Computed values

With r2SCAN meta-GGA, we obtain for ZrPdSb (Pnma) a mean interband ε″ (800–2500 nm) of 25.